Computed values

With r2SCAN, we obtain for TiCuGe [Pnma] a (1/ρ)(dρ/dT) at room temperature of 0.37 % per K, a resistivity ρ at T = 77 K of 7.9 micro-ohm cm, a resistivity of a 8 nm nanowire along the most favorable of the three axes at room temperature of 53 micro-ohm cm, an electronic mean free path λ at room temperature weighted by contribution to the current of 3.7 nm, a Drude scattering time τ at room temperature of 13 fs and an electronic thermal conductivity κe at room temperature estimated using the Wiedemann-Franz law of 13 W/m-K.